Compound & Symmetry & Case & Theory & Remark & Specific surface energy [J/m2] & expt. \\
\hline
K2NiF4-type ZrBa$_{2}$S$_{4}$ & - & (110) slab & r2SCAN+rVV10 & - & 0.61 & - \\
In$_{2}$Rb$_{2}$Sb$_{2}$I & I4/mmm & (105) slab & GGA-PBEsol & - & 0.19 & - \\
Cs$_{4}$Te$_{2}$Se$_{3}$S & Pm & (211) slab & r2SCAN+rVV10 & - & 0.29 & - \\
coesite (SiO$_{2}$) & C2/c & (010) slab & r²SCAN & may be polar & 2.57 & SiO2 (phase not stated): mean surface energy = 0.2577 J/m² (powder, filler surface in air, sum of dispersion and polar components, gravimetric wetting measurement) \\
Sr5Co2N4 & P4/ncc & (001) surface, ending in 4 Sr over 4 N & r²SCAN & The ionisation energy lies outside the usual range, so it may be wrong & 0.59 & - \\
Zn$_{23}$SiS$_{24}$ & Cm & (001) slab & r²SCAN & perhaps lowered by a distortion & 0.57 & - \\
BaMgO2 & P3121 & (11-21) surface & r²SCAN & - & 1.09 & - \\
Cd$_{2}$GeSiAs$_{4}$ & I-4 & (102) slab & r2SCAN+rVV10 & - & 0.76 & - \\
In$_{4}$ZnP$_{4}$S & R3m & (11-20) slab, In4ZnP4S termination above In4ZnP4S & r2SCAN+rVV10 & - & 0.78 & - \\
NbCu$_{3}$SeS$_{3}$ & R3m & (11-20) slab, a half layer of Cu$_{2}$S$_{2}$ termination above CuNbSeS & r²SCAN & - & 0.64 & - \\
monoclinic Ta$_{6}$S & - & (10-1) slab & r²SCAN & - & 2.22 & - \\
Y$_{5}$Si$_{4}$ (yttrium silicide) & P2$_{1}$/c & (100) slab, Si termination above Y and Y & r²SCAN & - & 1.12 & - \\